First-principles data

Mg2GeTe4 in I-42m; MACE-MPA-0 (machine-learned potential) (remark: without LO-TO splitting); highest optical phonon frequency at Γ 230 cm⁻¹
Y2NiZn, (110) film, about 10 Å thick; DFT-PBEsol; calculated band-gap energy 0.00 eV
BaSnS$_2$ in Pm, monoclinic; r2SCAN+rVV10; modulus of rigidity 23.3 GPa; Young's modulus 59.2 GPa; negative ratio of transverse to axial strain 0.27; theoretical density 4.77 g/cc; bulk modulus of elasticity 41.8 GPa; universal anisotropy factor A$_U$ 1.0 [measured: BaSnS2 (orthorhombic): density 4.612 g/cm³ (calculated from X-ray cell)]
YFe$_4$Ge$_2$ in Pnnm, orthorhombic; PBEsol+DMFT at 600 K with a fixed double counting; DMFT magnetic-ion character of the band-edge states (lesser of the two edge values, 0 if there is no gap or a broad band defines it) 0.00 %; mean long-time local moment on iron in dynamical mean-field theory 1.54 μ_B
Pt$_6$AlGe in P4/mmm, tetragonal; DFT (r2SCAN); average Pt Bader charge -0.50 e; average Al Bader charge 2.19 e; average Ge Bader charge 0.80 e
Pmmn Cu3Sn(100) on Fddd RuAl2(001); r2SCAN+rVV10 with HSE06 band edges (remark: this method failed a lab check: a barrier's change between two metals on one substrate); φ$_{Bn}$ 0.74 eV; φ$_{Bp}$ -0.14 eV
Al$_2$NP in P3m1, trigonal; DFT-PBEsol; bulk modulus 117 GPa
CuIn$_3$Se$_5$ in P1, triclinic; hybrid DFT (HSE06); calculated band-gap energy 1.18 eV [measured: CuIn3Se5 (ordered vacancy compound): band gap 1.21 eV]
amorphous Al-Mg-Si-O (cation ratio Al:Mg:Si = 41:37:22); hybrid DFT (HSE06) (remark: a learned potential made the glass); calculated bandgap with tail states 5.171 eV
Hf$_2$Nb in P$\bar{3}$m1, trigonal; DFT (r2SCAN); calculated band-gap energy 0.00 eV
BeZnSi$_2$As$_4$ in I$\bar{4}$, tetragonal; DFT (r2SCAN); enthalpy of formation -0.28 eV per atom
SrIrTeO$_6$ in P312, trigonal; r2SCAN and HSE06 (remark: signs depend on the cell's orientation); piezoelectric constant d14 -2.1 pC/N; piezoelectric constant d22 -1.3 pC/N
CuGaTeSe in Cc, monoclinic; r2SCAN+rVV10 (remark: without LO-TO splitting); highest optical phonon frequency at Γ 238 cm⁻¹
triclinic ordered HgS₀.₁Se₀.₁Te₀.₈ in P1, neutral point defect v_Te (site 3 of 8), 40-atom cell, from the pure elements; hybrid DFT (HSE06) (remark: doubtful: it includes the strain energy of another functional's geometry); formation energy E$_f$ 1.49 eV
Tl2NiTiO6 in P21/c, (012) surface; DFT (r2SCAN); surface energy σ 1.08 J/m²
HfNiSi in F$\bar{4}$3m, cubic, temperature: 300; DFT (r2SCAN); lattice thermal conductivity along the c axis at 300 K (BTE, r2SCAN) 29.94 W m⁻¹ K⁻¹